First-principles data

formula  symmetry  case  functional  band gap of the bands used, in HSE06 with spin-orbit coupling [eV]
ordered GeSe0.5S0.5  R3m, #160  temperature: 600, bands: hse06, carriers: holes, doping: 19  r2SCAN's bands fitted to HSE06's (with spin-orbit coupling)  0.40
RbF·H2O  Pnma, #62  -  r2SCAN's bands fitted to HSE06's (with spin-orbit coupling)  7.32
ordered InAs0.5P0.5  P-4m2, #115  -  r2SCAN's bands fitted to HSE06's (with spin-orbit coupling)  0.81
SnCaBa  Pnma, #62  temperature: 600, bands: hse06, carriers: electrons, doping: 19  r2SCAN's bands fitted to HSE06's (with spin-orbit coupling)  0.57